First-principles data

## rock-salt SrPo
a thermal average over PBEsol's bands (fitted to HSE06's, with spin-orbit coupling) results
hole conductivity effective mass (HSE06 bands): 0.397 m_0

## Cs3Au3P2 [R-3m, No. 166]
a thermal average over PBEsol's bands (fitted to HSE06's, with spin-orbit coupling) results
hole conductivity effective mass (HSE06 bands): 0.899 m_0

## MgS [F-43m]
a thermal average over PBEsol's bands (fitted to HSE06's, with spin-orbit coupling) results
hole conductivity effective mass (HSE06 bands): 1.855 m_0

## CdI2-type GeI2 [P-3m1, No. 164]
a thermal average over PBEsol's bands (fitted to HSE06's, with spin-orbit coupling) results
hole conductivity effective mass (HSE06 bands): 1.009 m_0